Within r²SCAN, Li3MnV2S6 (space group C2/m) is found to have a total spin moment of 8.00 μB/formula unit.
Sr2PdGe2O7 (space group C2/c) was studied in r²SCAN, where its total magnetic moment per formula unit equals 0.00 μB.
Within r2SCAN+U, K2Np3O8(SeO3)2 (space group P-1) is found to have a total spin moment of 1.00 μB/formula unit.
Within r2SCAN+U, ZnNi4GeO8 (space group F-43m) is found to have a total magnetic moment per formula unit of 6.00 μB.
Within r²SCAN, CeScSb (space group I4/mmm) is found to have a net magnetic moment of 2.80 μB/formula unit.
V3As2O9 (space group P4bm) was studied in r2SCAN+U+rVV10, where its magnetic moment per formula unit equals 0.00 μB.
Within PBE+U, GdZn3As3 (space group Pnma) (remark: another spin order may be lower) is found to have a magnetic moment per formula unit of 7.01 μB.
Within r²SCAN, TiCo2Ni (space group P4/mmm) is found to have a total magnetic moment per formula unit of 1.81 μB.